First-principles data

- ZrMo2Si6 (C222): PBEsol+DMFT electronic heat capacity coefficient 4.761 mJ/(mol K²)
- CaCo2Si2 (I4/mmm): PBEsol+DMFT electronic heat capacity coefficient 5.485 mJ/(mol K²)